At the DFT (r2SCAN) level, TiNbGe<sub>2</sub>As<sub>2</sub> (space group P4mm, no. 99) shows an unscreened Drude plasma frequency ħω_p of 3.37 eV, a minimum unscreened plasma energy over polarizations of 1.91 eV, an energy of the lowest plasmon mode of 19.30 eV, an α<sub>s</sub> (opaque sample) of 50 %, a daylight transmittance of a 10 nm film of 19 % and a width of the energy range where the principal components of Re ε differ in sign of 0.00 eV.
At the DFT (r2SCAN) level, La<sub>5</sub>Ir<sub>2</sub>Ge (space group I4/mcm, no. 140) shows an unscreened Drude plasma frequency ħω_p of 2.44 eV, a minimum unscreened plasma energy over polarizations of 1.89 eV, an energy of the lowest plasmon mode of 11.43 eV, an α<sub>s</sub> (opaque sample) of 42 %, a daylight transmittance of a 10 nm film of 23 % and a width of the energy range where the principal components of Re ε differ in sign of 0.00 eV.
According to DFT (r2SCAN), V<sub>3</sub>W<sub>2</sub>Cr<sub>4</sub> (space group P-3m1, no. 164) has an unscreened Drude plasma frequency ħω_p of 5.86 eV, a minimum unscreened plasma energy over polarizations of 5.37 eV, an energy of the lowest plasmon mode of 11.04 eV, an α<sub>s</sub> (opaque sample) of 36 %, a daylight transmittance of a 10 nm film of 14 % and a width of the energy range where the principal components of Re ε differ in sign of 0.00 eV.
At the DFT (r2SCAN) level, Sr<sub>2</sub>YPt<sub>9</sub> (space group R-3m, no. 166) shows an unscreened Drude plasma frequency ħω_p of 3.51 eV, a minimum unscreened plasma energy over polarizations of 2.74 eV, a LSPR quality factor −ε′/ε″ (λ = 633 nm) of 0.41, an α<sub>s</sub> (opaque sample) of 37 %, a daylight transmittance of a 10 nm film of 24 % and a width of the energy range where the principal components of Re ε differ in sign of 0.00 eV.
At the DFT (r2SCAN) level, Sc<sub>4</sub>Rh<sub>2</sub>CuIn (space group R-3m, no. 166) shows an unscreened Drude plasma frequency ħω_p of 4.16 eV, a minimum unscreened plasma energy over polarizations of 4.06 eV, an energy of the lowest plasmon mode of 13.01 eV, a LSPR quality factor −ε′/ε″ (λ = 633 nm) of 0.06, an α<sub>s</sub> (opaque sample) of 43 % and a daylight transmittance of a 10 nm film of 49 %.
According to DFT (r2SCAN), Sc<sub>8</sub>IrPd<sub>2</sub> (space group C2/m, no. 12) has an unscreened Drude plasma frequency ħω_p of 1.71 eV, a minimum unscreened plasma energy over polarizations of 1.38 eV, an energy of the lowest plasmon mode of 12.71 eV, an α<sub>s</sub> (opaque sample) of 49 %, a daylight transmittance of a 10 nm film of 31 % and a width of the energy range where the principal components of Re ε differ in sign of 0.00 eV.
According to r2SCAN+rVV10, La<sub>4</sub>SnAs<sub>2</sub>S (space group P2/m, no. 10) has an unscreened Drude plasma frequency ħω_p of 1.77 eV, a minimum unscreened plasma energy over polarizations of 1.41 eV, an energy of the lowest plasmon mode of 12.20 eV, an α<sub>s</sub> (opaque sample) of 64 %, a daylight transmittance of a 10 nm film of 47 % and a width of the energy range where the principal components of Re ε differ in sign of 0.00 eV.
At the DFT (r2SCAN) level, Y3N2S (space group P-3m1) shows an unscreened Drude plasma frequency ħω_p of 3.91 eV, a minimum unscreened plasma energy over polarizations of 2.06 eV, an energy of the lowest plasmon mode of 1.91 eV, an interband absorption edge of 0.70 eV, an above-plasmon transparency window width of 1.16 eV and a LSPR quality factor −ε′/ε″ (λ = 633 nm) of 0.18.
At the DFT (r2SCAN) level, Cu3Se2 (space group R3m) shows an unscreened Drude plasma frequency ħω_p of 3.84 eV, a minimum unscreened plasma energy over polarizations of 3.70 eV, an energy of the lowest plasmon mode of 1.63 eV, an above-plasmon transparency window width of 0.27 eV, an α<sub>s</sub> (opaque sample) of 58 % and a daylight transmittance of a 10 nm film of 65 %.
At the DFT (r2SCAN) level, BaPd<sub>2</sub>Ag (space group R-3m, no. 166) shows an unscreened Drude plasma frequency ħω_p of 5.12 eV, a minimum unscreened plasma energy over polarizations of 2.63 eV, an energy of the lowest plasmon mode of 6.14 eV, an α<sub>s</sub> (opaque sample) of 48 %, a daylight transmittance of a 10 nm film of 44 % and a width of the energy range where the principal components of Re ε differ in sign of 0.40 eV.
At the DFT (r2SCAN) level, Th<sub>5</sub>Sn<sub>4</sub> (space group P6<sub>3</sub>/mcm, no. 193) shows an unscreened Drude plasma frequency ħω_p of 2.71 eV, a minimum unscreened plasma energy over polarizations of 1.96 eV, an energy of the lowest plasmon mode of 14.38 eV, an α<sub>s</sub> (opaque sample) of 42 %, a daylight transmittance of a 10 nm film of 20 % and a width of the energy range where the principal components of Re ε differ in sign of 0.00 eV.
At the r2SCAN+rVV10 level, PdPt<sub>4</sub>Te<sub>8</sub> (space group R-3m, no. 166) shows an unscreened Drude plasma frequency ħω_p of 3.29 eV, a minimum unscreened plasma energy over polarizations of 3.23 eV, an energy of the lowest plasmon mode of 18.32 eV, a LSPR quality factor −ε′/ε″ (λ = 633 nm) of 0.18, an α<sub>s</sub> (opaque sample) of 44 % and a daylight transmittance of a 10 nm film of 27 %.
At the DFT (r2SCAN) level, Sr<sub>2</sub>Mg<sub>15</sub>In<sub>2</sub> (space group R-3m, no. 166) shows an unscreened Drude plasma frequency ħω_p of 3.39 eV, a minimum unscreened plasma energy over polarizations of 3.20 eV, an energy of the lowest plasmon mode of 10.49 eV, a LSPR quality factor −ε′/ε″ (λ = 633 nm) of 1.3, an α<sub>s</sub> (opaque sample) of 22 % and a daylight transmittance of a 10 nm film of 20 %.
According to DFT (r2SCAN), Sc<sub>2</sub>CoAuC (space group P4/mmm, no. 123) has an unscreened Drude plasma frequency ħω_p of 3.31 eV, an energy of the lowest plasmon mode of 13.57 eV, an α<sub>s</sub> (opaque sample) of 48 %, a daylight transmittance of a 10 nm film of 32 %, a width of the energy range where the principal components of Re ε differ in sign of 0.00 eV and an absorptive part ε<sub>2</sub> of the interband dielectric function averaged from 800 to 2500 nm of 28.
At the DFT (r2SCAN) level, Sc<sub>2</sub>ZrGa<sub>4</sub> (space group I4/mmm, no. 139) shows an unscreened Drude plasma frequency ħω_p of 4.49 eV, a minimum unscreened plasma energy over polarizations of 4.27 eV, an energy of the lowest plasmon mode of 14.55 eV, an α<sub>s</sub> (opaque sample) of 49 %, a daylight transmittance of a 10 nm film of 29 % and a width of the energy range where the principal components of Re ε differ in sign of 0.00 eV.
At the DFT (r2SCAN) level, Ag2CuSb (space group P4/mmm) shows an unscreened Drude plasma frequency ħω_p of 7.36 eV, a minimum unscreened plasma energy over polarizations of 7.16 eV, an energy of the lowest plasmon mode of 13.16 eV, an α<sub>s</sub> (opaque sample) of 32 %, a daylight transmittance of a 10 nm film of 23 % and a width of the energy range where the principal components of Re ε differ in sign of 0.00 eV.
At the DFT (r2SCAN) level, Ti<sub>3</sub>VN (space group Pm-3m, no. 221) shows an unscreened Drude plasma frequency ħω_p of 3.21 eV, an energy of the lowest plasmon mode of 14.11 eV, an α<sub>s</sub> (opaque sample) of 45 %, a daylight transmittance of a 10 nm film of 24 % and an absorptive part ε<sub>2</sub> of the interband dielectric function averaged from 800 to 2500 nm of 37.
At the DFT (r2SCAN) level, Mg<sub>5</sub>Pd<sub>6</sub>In (space group Immm, no. 71) shows an unscreened Drude plasma frequency ħω_p of 6.64 eV, a minimum unscreened plasma energy over polarizations of 6.15 eV, an energy of the lowest plasmon mode of 12.29 eV, a LSPR quality factor −ε′/ε″ (λ = 633 nm) of 1.4, an α<sub>s</sub> (opaque sample) of 24 % and a daylight transmittance of a 10 nm film of 48 %.
According to DFT (r2SCAN), cubic Laves phase NpRu<sub>2</sub> has an unscreened Drude plasma frequency ħω_p of 3.98 eV, an energy of the lowest plasmon mode of 10.64 eV, a LSPR quality factor −ε′/ε″ (λ = 633 nm) of 0.22, an α<sub>s</sub> (opaque sample) of 33 %, a daylight transmittance of a 10 nm film of 13 % and an absorptive part ε<sub>2</sub> of the interband dielectric function averaged from 800 to 2500 nm of 68.
According to DFT (r2SCAN), AgSn<sub>2</sub>GeSe<sub>4</sub> (space group P2/m, no. 10) has an unscreened Drude plasma frequency ħω_p of 3.52 eV, a minimum unscreened plasma energy over polarizations of 3.32 eV, an energy of the lowest plasmon mode of 15.92 eV, an α<sub>s</sub> (opaque sample) of 47 %, a daylight transmittance of a 10 nm film of 18 % and a width of the energy range where the principal components of Re ε differ in sign of 0.00 eV.
According to DFT (r2SCAN), Hf<sub>2</sub>Ni<sub>2</sub>Cu<sub>2</sub>InAl (space group P-4m2, no. 115) has an unscreened Drude plasma frequency ħω_p of 3.68 eV, a minimum unscreened plasma energy over polarizations of 3.53 eV, an energy of the lowest plasmon mode of 14.15 eV, a LSPR quality factor −ε′/ε″ (λ = 633 nm) of 0.01, an α<sub>s</sub> (opaque sample) of 48 % and a daylight transmittance of a 10 nm film of 37 %.
At the DFT (r2SCAN) level, Zr<sub>2</sub>RhAs (space group Amm2, no. 38) shows an unscreened Drude plasma frequency ħω_p of 3.14 eV, a minimum unscreened plasma energy over polarizations of 2.29 eV, an energy of the lowest plasmon mode of 17.07 eV, an α<sub>s</sub> (opaque sample) of 45 %, a daylight transmittance of a 10 nm film of 19 % and a width of the energy range where the principal components of Re ε differ in sign of 0.00 eV.
At the DFT (r2SCAN) level, MgHf<sub>2</sub>In<sub>5</sub> (space group Pbam, no. 55) shows an unscreened Drude plasma frequency ħω_p of 4.72 eV, a minimum unscreened plasma energy over polarizations of 4.32 eV, an energy of the lowest plasmon mode of 12.73 eV, an α<sub>s</sub> (opaque sample) of 38 %, a daylight transmittance of a 10 nm film of 18 % and a width of the energy range where the principal components of Re ε differ in sign of 0.00 eV.
According to DFT (r2SCAN), ZrTi<sub>5</sub>Ru<sub>6</sub> (space group Immm, no. 71) has an unscreened Drude plasma frequency ħω_p of 4.05 eV, a minimum unscreened plasma energy over polarizations of 3.78 eV, an energy of the lowest plasmon mode of 10.74 eV, an α<sub>s</sub> (opaque sample) of 44 %, a daylight transmittance of a 10 nm film of 11 % and a width of the energy range where the principal components of Re ε differ in sign of 0.00 eV.
At the DFT (r2SCAN) level, Zr5Ir2 (space group C2/c) shows an unscreened Drude plasma frequency ħω_p of 1.88 eV, a minimum unscreened plasma energy over polarizations of 1.33 eV, an energy of the lowest plasmon mode of 16.08 eV, a LSPR quality factor −ε′/ε″ (λ = 633 nm) of 0.04, an α<sub>s</sub> (opaque sample) of 43 % and a daylight transmittance of a 10 nm film of 24 %.
At the DFT (r2SCAN) level, Zr<sub>3</sub>Pt (space group Cmcm, no. 63) shows an unscreened Drude plasma frequency ħω_p of 2.78 eV, a minimum unscreened plasma energy over polarizations of 2.38 eV, an energy of the lowest plasmon mode of 14.51 eV, a LSPR quality factor −ε′/ε″ (λ = 633 nm) of 0.13, an α<sub>s</sub> (opaque sample) of 38 % and a daylight transmittance of a 10 nm film of 18 %.
At the DFT (r2SCAN) level, Hf3Ru4Sn (space group Pmmm) shows an unscreened Drude plasma frequency ħω_p of 1.59 eV, a minimum unscreened plasma energy over polarizations of 1.27 eV, an energy of the lowest plasmon mode of 16.27 eV, an α<sub>s</sub> (opaque sample) of 49 %, a daylight transmittance of a 10 nm film of 22 % and a width of the energy range where the principal components of Re ε differ in sign of 0.00 eV.
According to DFT (r2SCAN), La<sub>2</sub>Ir<sub>3</sub>Ga (space group R-3m, no. 166) has an unscreened Drude plasma frequency ħω_p of 3.80 eV, an energy of the lowest plasmon mode of 12.81 eV, a LSPR quality factor −ε′/ε″ (λ = 633 nm) of 0.04, an α<sub>s</sub> (opaque sample) of 42 %, a daylight transmittance of a 10 nm film of 22 % and a width of the energy range where the principal components of Re ε differ in sign of 0.00 eV.
At the DFT (r2SCAN) level, Fe2RhIr (space group P4/mmm) shows an unscreened Drude plasma frequency ħω_p of 2.06 eV, an energy of the lowest plasmon mode of 19.49 eV, an α<sub>s</sub> (opaque sample) of 35 %, a daylight transmittance of a 10 nm film of 8 %, a width of the energy range where the principal components of Re ε differ in sign of 0.00 eV and an absorptive part ε<sub>2</sub> of the interband dielectric function averaged from 800 to 2500 nm of 48.
At the DFT (r2SCAN) level, Mg<sub>8</sub>In<sub>5</sub>Sn (space group I-4, no. 82) shows an unscreened Drude plasma frequency ħω_p of 4.60 eV, a minimum unscreened plasma energy over polarizations of 4.44 eV, an energy of the lowest plasmon mode of 11.54 eV, a LSPR quality factor −ε′/ε″ (λ = 633 nm) of 1.4, an α<sub>s</sub> (opaque sample) of 18 % and a daylight transmittance of a 10 nm film of 16 %.
According to DFT (r2SCAN), Ag4AuF (space group P4/mmm) has an unscreened Drude plasma frequency ħω_p of 6.29 eV, a minimum unscreened plasma energy over polarizations of 2.78 eV, a LSPR quality factor −ε′/ε″ (λ = 633 nm) of 0.56, an α<sub>s</sub> (opaque sample) of 29 % and a width of the energy range where the principal components of Re ε differ in sign of 0.55 eV.
According to DFT (r2SCAN), PdIn<sub>6</sub>Sn<sub>2</sub> (space group Amm2, no. 38) has an unscreened Drude plasma frequency ħω_p of 5.67 eV, a minimum unscreened plasma energy over polarizations of 4.91 eV, an energy of the lowest plasmon mode of 12.09 eV, a LSPR quality factor −ε′/ε″ (λ = 633 nm) of 1.3, an α<sub>s</sub> (opaque sample) of 19 % and a daylight transmittance of a 10 nm film of 14 %.